Computed values

Within MACE-MPA-0 (machine-learned potential), Ta2Ir2Zn in No. 127 is found to have a unit cell volume (10 atoms) of 170.0 Å³ and a volume per atom of 17.00 Å³.
Within r2SCAN+rVV10, CsGaThS4 in No. 11 is found to have a unit cell volume of 387.4 Å³, a number of atoms in the cell of 14 and a volume per atom of 27.67 Å³.
Within SevenNet-l3i5 (machine-learned potential), Y2Cu2Ga in No. 65 is found to have a unit cell volume of 200.5 Å³ and a number of formula units Z of 2.
H4MgO2Cl2 in No. 12 was studied in PBE, where its unit cell volume (18 atoms) equals 249.3 Å³ and its volume per atom equals 13.85 Å³.